Sr4Pd4O11 (space group Pm) was studied in DFT (r2SCAN), where its cell volume V (Z = 1) equals 247.8 Å³.

Within MACE-MPA-0 (machine-learned potential), monoclinic HfZrNiSi₃ (space group Pm, monoclinic) is found to have a volume of the conventional unit cell of 96.93 Å³, a number of formula units Z of 1 and a volume per atom of 16.16 Å³.

Within DFT (LDA), orthorhombic NiSn₂ (space group Pnma, orthorhombic) is found to have a unit-cell volume (Z = 4) of 228.7 Å³.

tetragonal ZrOTe (space group P4/nmm, tetragonal) was studied in DFT (r2SCAN), where its unit cell volume (Z = 2) equals 124.3 Å³ and its volume per atom equals 20.71 Å³.

Si (space group C2/m) was studied in PET-MAD-S 1.6 (machine-learned potential), where its volume of the conventional unit cell (16 atoms) equals 336.5 Å³.

Within DFT (r2SCAN), spinel HgAl₂S₄ is found to have a unit cell volume (56 atoms) of 1099 Å³.

Within PET-OMAD-S (machine-learned potential), TaAs (space group I41md) is found to have a conventional cell volume of 136.6 Å³ and a number of formula units Z of 4.

Within DFT (r2SCAN), tetragonal Nb₅Ga₃ (space group I4/mcm, tetragonal) is found to have a unit cell volume of 537.9 Å³ and a number of atoms in the cell of 32.

tetragonal Li₂CuSbS₄ (space group I-4, tetragonal) was studied in SevenNet-l3i5 (machine-learned potential), where its volume of the unit cell equals 342.8 Å³ and its number of atoms in the cell equals 16.

trigonal Ag₂ZnGeTe₄ (space group P3m1, trigonal) was studied in HSE06+D3, where its cell volume (8 atoms) equals 207.0 Å³ and its volume per atom equals 25.87 Å³.

CsRbMg2P2 (space group P4mm) was studied in DFT (r2SCAN), where its cell volume equals 168.5 Å³ and its number of formula units Z equals 1.

Within optB86b-vdW, rock-salt yttrium arsenide (space group Fm-3m, cubic) is found to have a cell volume V of 194.2 Å³ and a number of formula units Z of 4.

PtCu8 (space group I4/mmm) was studied in DFT (r2SCAN), where its volume of the conventional unit cell (18 atoms) equals 214.0 Å³.

C49 hafnium disilicide (space group Cmcm, orthorhombic) was studied in DFT (PBEsol), where its unit-cell volume equals 191.0 Å³ and its number of formula units Z equals 4.

tetragonal silver aluminum selenide (space group P-4m2, tetragonal) was studied in DFT (PBEsol), where its conventional cell volume equals 96.21 Å³ and its number of atoms in the cell equals 4.

Within vdW-DF2, Cu3Au-type ScPt₃ is found to have a unit cell volume (Z = 1) of 70.44 Å³.

Within DFT (PBE), orthorhombic Ti₃W₃P₂ (space group Fmm2, orthorhombic) is found to have a unit cell volume of 955.5 Å³, a number of formula units Z of 8 and a volume per atom of 14.93 Å³.

Within r2SCAN+rVV10, orthorhombic Ba₂VO₃H (space group Immm, orthorhombic) is found to have a unit cell volume (Z = 2) of 206.2 Å³.

tetragonal CrPt₂In (space group P4/mmm, tetragonal) was studied in DFT (r2SCAN), where its conventional cell volume (4 atoms) equals 65.06 Å³ and its volume per atom equals 16.26 Å³.

rhombohedral Cu₃NbSe₃S (space group R3m, rhombohedral) was studied in DFT (r2SCAN), where its cell volume (hexagonal axes, Z = 3) equals 531.8 Å³.

Within AM05, ScNbGe (space group P4/nmm) is found to have a unit cell volume (6 atoms) of 111.2 Å³ and a volume per atom of 18.54 Å³.

Sr4ON (space group P2/m) was studied in DFT (r2SCAN), where its cell volume equals 168.9 Å³ and its number of atoms in the cell equals 6.

ReCl3 (space group R-3m) was studied in r2SCAN+D3, where its cell volume V (hexagonal axes, Z = 18) equals 1853 Å³.

Within PET-OMAD-S (machine-learned potential), Rb2SrSn2S4 (space group C2/m) is found to have a volume of the conventional unit cell of 530.4 Å³, a number of formula units Z of 2 and a volume per atom of 29.47 Å³.